Calculated properties

SrMg₂Ga₂N₄ in Cm by HSE06 hybrid DFT => computed minimum vertical gap between the valence and conduction bands 2.99 eV
LuCl₃ in C2/m by r2SCAN+rVV10 => formation energy relative to the convex hull 0.0 meV per atom, cohesive energy 4.75 eV per atom, density 4.14 g cm⁻³; vs expt.: density 4 g/cm³
La₂Si₃O₉(100) surface in C2/m, outermost layer O, subsurface LaO by r2SCAN meta-GGA => energy of occupied surface states above the valence band maximum 0.32 eV, E_CBM − ESS (lowest unoccupied surface state) 0.39 eV, azimuthally averaged tensile surface stress 1.5 N/m
Sr₃TiFe₂O₉ in P4/mmm, +1.6% uniaxial strain along [110] by DFT (PBEsol) (remark: doubtful: two programs disagree under PBEsol) => R at 589 nm 35.29 %, optical constant k at λ = 589 nm 1.816
LaTaCuSi in Amm2 by r2SCAN meta-GGA (remark: the magnetic order is undecided) => site magnetic moment (max.) 0.07 Bohr magnetons, magnetisation μ0M 0.01 T, spin polarization ratio at the Fermi energy (absolute value) 7 %, energetic preference for ferromagnetism over the lowest-lying alternative ordering 1 meV per magnetic atom
Ca₂AlNbO₆ in R3̄ by r2SCAN meta-GGA => volume per atom 11 Å3/atom
TiVC₂(100) surface in Fd3̄m by r2SCAN meta-GGA => work function Φ 4.1 eV
Cu₂PSe₃ in Imm2 by r2SCAN meta-GGA => CIE L* 65, CIELAB red-green coordinate a* 3, b* (CIELAB color) 2, CIELAB chroma C* 4